Computed values

monoclinic GeNTe (Cm) was studied in r2SCAN+rVV10, where its K/μ equals 1.60, its compressional wave velocity equals 2.47 km s⁻¹, its transverse sound velocity equals 1.44 km s⁻¹, its mean acoustic wave velocity equals 1.60 km s⁻¹, its θ_Debye equals 154 K and its theoretical minimum κL equals 0.31 W/(m·K).

monoclinic BaFeCr2O8 (C2/m) was studied in r2SCAN+U, where its K/μ equals 1.88, its compressional wave velocity equals 4.50 km s⁻¹, its transverse sound velocity equals 2.51 km s⁻¹, its mean acoustic wave velocity equals 2.79 km s⁻¹, its θ_Debye equals 336 K and its theoretical minimum κL equals 0.86 W/(m·K).

Within r²SCAN, tetragonal NbRh4Ga5 (P4/mmm) (remark: metallic, and in good metals electrons carry most of the heat) is found to have a K/μ of 2.50, a compressional wave velocity of 5.49 km s⁻¹, a transverse sound velocity of 2.80 km s⁻¹, a mean acoustic wave velocity of 3.14 km s⁻¹, a θ_Debye of 387 K and a theoretical minimum κL of 1.1 W/(m·K).

tetragonal FePt6In (P4/mmm) was studied in r²SCAN (remark: metallic, and in good metals electrons carry most of the heat), where its K/μ equals 3.05, its compressional wave velocity equals 4.30 km s⁻¹, its transverse sound velocity equals 2.05 km s⁻¹, its mean acoustic wave velocity equals 2.31 km s⁻¹, its θ_Debye equals 276 K and its theoretical minimum κL equals 0.76 W/(m·K).

Within r2SCAN+U, monoclinic Ba2LaWO6 (P21/c) is found to have a K/μ of 2.96, a compressional wave velocity of 5.11 km s⁻¹, a transverse sound velocity of 2.47 km s⁻¹, a mean acoustic wave velocity of 2.77 km s⁻¹, a θ_Debye of 327 K and a theoretical minimum κL of 0.88 W/(m·K).

rhombohedral Sc3MgCu4 (R-3m) was studied in r²SCAN (remark: metallic, and in good metals electrons carry most of the heat), where its K/μ equals 1.91, its compressional wave velocity equals 5.44 km s⁻¹, its transverse sound velocity equals 3.02 km s⁻¹, its mean acoustic wave velocity equals 3.37 km s⁻¹, its θ_Debye equals 393 K and its theoretical minimum κL equals 0.99 W/(m·K).

Within r²SCAN, tetragonal La2Ni3RuGa4 (P-4m2) (remark: metallic, and in good metals electrons carry most of the heat) is found to have a K/μ of 2.88, a compressional wave velocity of 4.56 km s⁻¹, a transverse sound velocity of 2.22 km s⁻¹, a mean acoustic wave velocity of 2.50 km s⁻¹, a θ_Debye of 285 K and a theoretical minimum κL of 0.74 W/(m·K).

trigonal Sr3Al2SbO9 (P-3m1) was studied in r²SCAN (remark: metallic, and in good metals electrons carry most of the heat), where its K/μ equals 1.62, its compressional wave velocity equals 7.50 km s⁻¹, its transverse sound velocity equals 4.36 km s⁻¹, its mean acoustic wave velocity equals 4.84 km s⁻¹, its θ_Debye equals 638 K and its theoretical minimum κL equals 1.8 W/(m·K).

Within r²SCAN, Y2Cu2Ge3 (Cmcm) (remark: metallic, and in good metals electrons carry most of the heat) is found to have a K/μ of 1.50, a compressional wave velocity of 5.31 km s⁻¹, a transverse sound velocity of 3.15 km s⁻¹, a mean acoustic wave velocity of 3.49 km s⁻¹, a θ_Debye of 396 K and a theoretical minimum κL of 0.94 W/(m·K).

Within r²SCAN, rhombohedral Rb6TeO6 (R-3) is found to have a K/μ of 1.68, a compressional wave velocity of 3.10 km s⁻¹, a transverse sound velocity of 1.79 km s⁻¹, a mean acoustic wave velocity of 1.98 km s⁻¹, a θ_Debye of 215 K and a theoretical minimum κL of 0.49 W/(m·K).

tetragonal Zn4BeS5 (I-4m2) was studied in r²SCAN, where its K/μ equals 2.05, its compressional wave velocity equals 5.91 km s⁻¹, its transverse sound velocity equals 3.22 km s⁻¹, its mean acoustic wave velocity equals 3.59 km s⁻¹, its θ_Debye equals 404 K and its theoretical minimum κL equals 0.98 W/(m·K).

Within r²SCAN, tetragonal CaPtIn6 (P4/mmm) (remark: metallic, and in good metals electrons carry most of the heat) is found to have a K/μ of 2.75, a compressional wave velocity of 3.41 km s⁻¹, a transverse sound velocity of 1.69 km s⁻¹, a mean acoustic wave velocity of 1.89 km s⁻¹, a θ_Debye of 192 K and a theoretical minimum κL of 0.44 W/(m·K).

Experimentally, Sb2S3 (orthorhombic, Pnma) has a Debye temperature of 310 K. monoclinic antimony(III) sulfide (Sb2S3) (C2/m) was studied in r2SCAN+rVV10, where its K/μ equals 1.98, its compressional wave velocity equals 2.83 km s⁻¹, its transverse sound velocity equals 1.56 km s⁻¹, its mean acoustic wave velocity equals 1.74 km s⁻¹, its θ_Debye equals 175 K and its theoretical minimum κL equals 0.38 W/(m·K).

orthorhombic Ag2SbTe3 (Immm) was studied in r2SCAN+rVV10 (remark: metallic, and in good metals electrons carry most of the heat), where its K/μ equals 2.68, its compressional wave velocity equals 3.51 km s⁻¹, its transverse sound velocity equals 1.75 km s⁻¹, its mean acoustic wave velocity equals 1.97 km s⁻¹, its θ_Debye equals 197 K and its theoretical minimum κL equals 0.44 W/(m·K).

trigonal PdPt2Sn6 (P-3m1) was studied in r²SCAN (remark: metallic, and in good metals electrons carry most of the heat), where its K/μ equals 3.59, its compressional wave velocity equals 3.75 km s⁻¹, its transverse sound velocity equals 1.69 km s⁻¹, its mean acoustic wave velocity equals 1.91 km s⁻¹, its θ_Debye equals 200 K and its theoretical minimum κL equals 0.50 W/(m·K).

rhombohedral YMg2Cr3S8 (R-3m) was studied in r²SCAN, where its K/μ equals 2.49, its compressional wave velocity equals 6.08 km s⁻¹, its transverse sound velocity equals 3.11 km s⁻¹, its mean acoustic wave velocity equals 3.49 km s⁻¹, its θ_Debye equals 381 K and its theoretical minimum κL equals 0.92 W/(m·K).

monoclinic Ca2GaSnN (P21/m) was studied in r²SCAN (remark: metallic, and in good metals electrons carry most of the heat), where its K/μ equals 1.55, its compressional wave velocity equals 4.83 km s⁻¹, its transverse sound velocity equals 2.85 km s⁻¹, its mean acoustic wave velocity equals 3.15 km s⁻¹, its θ_Debye equals 333 K and its theoretical minimum κL equals 0.74 W/(m·K).

monoclinic Ag2Zn2Al (C2/c) was studied in r²SCAN (remark: metallic, and in good metals electrons carry most of the heat), where its K/μ equals 2.42, its compressional wave velocity equals 4.50 km s⁻¹, its transverse sound velocity equals 2.32 km s⁻¹, its mean acoustic wave velocity equals 2.60 km s⁻¹, its θ_Debye equals 310 K and its theoretical minimum κL equals 0.82 W/(m·K).

Within r²SCAN, cubic CaScPdPt (F-43m) (remark: metallic, and in good metals electrons carry most of the heat) is found to have a K/μ of 3.21, a compressional wave velocity of 4.11 km s⁻¹, a transverse sound velocity of 1.93 km s⁻¹, a mean acoustic wave velocity of 2.17 km s⁻¹, a θ_Debye of 242 K and a theoretical minimum κL of 0.62 W/(m·K).

Within r²SCAN, HfGaAl (Cmmm) (remark: metallic, and in good metals electrons carry most of the heat) is found to have a K/μ of 1.51, a compressional wave velocity of 4.95 km s⁻¹, a transverse sound velocity of 2.93 km s⁻¹, a mean acoustic wave velocity of 3.25 km s⁻¹, a θ_Debye of 374 K and a theoretical minimum κL of 0.90 W/(m·K).

Within r²SCAN, tetragonal Na2HgO2 (I4/mmm) is found to have a K/μ of 2.06, a compressional wave velocity of 3.72 km s⁻¹, a transverse sound velocity of 2.02 km s⁻¹, a mean acoustic wave velocity of 2.25 km s⁻¹, a θ_Debye of 270 K and a theoretical minimum κL of 0.70 W/(m·K).

NdRh3B2 (P6/mmm) was studied in r²SCAN (remark: metallic, and in good metals electrons carry most of the heat), where its K/μ equals 2.21, its compressional wave velocity equals 5.96 km s⁻¹, its transverse sound velocity equals 3.17 km s⁻¹, its mean acoustic wave velocity equals 3.54 km s⁻¹, its θ_Debye equals 443 K and its theoretical minimum κL equals 1.2 W/(m·K).

Within r²SCAN, Cu2NiTi3S8 (R-3m) is found to have a K/μ of 2.51, a compressional wave velocity of 6.11 km s⁻¹, a transverse sound velocity of 3.12 km s⁻¹, a mean acoustic wave velocity of 3.49 km s⁻¹, a θ_Debye of 400 K and a theoretical minimum κL of 1.0 W/(m·K).

RbAuBr4 (P21/c) was studied in r2SCAN+rVV10, where its K/μ equals 2.25, its compressional wave velocity equals 2.12 km s⁻¹, its transverse sound velocity equals 1.12 km s⁻¹, its mean acoustic wave velocity equals 1.25 km s⁻¹, its θ_Debye equals 117 K and its theoretical minimum κL equals 0.24 W/(m·K).